{"formula": "ZrVBi intermetallic", "sg": "I4/mmm", "xc": "hybrid DFT (HSE06)", "remark": "other calculations of this phase find no net moment", "total spin moment [μB per formula unit]": 0.73}
{"formula": "calcium protactinium nitride (CaPa2N4)", "sg": "Fd-3m", "xc": "DFT (r2SCAN)", "total spin moment [μB per formula unit]": 0.00}